At the PET-OMAD-S (machine-learned potential) level, 2H-CuYO2 in P63/mmc shows a S(298.15 K) of 94.60 J/(mol K). According to DFT (PBEsol), 2H-AgCoO2 in P63/mmc has a S(298.15 K) of 74.16 J/(mol K). According to DFT (PBEsol), ordered AlP0.5As0.5 in P3m1 has a S(298.15 K) of 49.44 J/(mol K). According to DFT (PBEsol), Ru3Ni in P-6m2 has a S(298.15 K) of 113.56 J/(mol K). At the DFT (PBEsol) level, KSnSb in P6_3mc shows a S(298.15 K) of 140.76 J/(mol K). According to DFT (PBEsol), BaAuSb in P6_3/mmc has a S(298.15 K) of 148.47 J/(mol K). In the lab, SiC (phase not stated) at ambient pressure shows a standard entropy of 16.61 J/(mol K) (298.15 K). According to PET-OMAD-S (machine-learned potential), 2H-SiC in P6_3mc (6 GPa) has a S(298.15 K) of 16.728 J/(mol K). At the PET-OMAD-S (machine-learned potential) level, BeHfSi in P6_3/mmc shows a S(298.15 K) of 62.40 J/(mol K).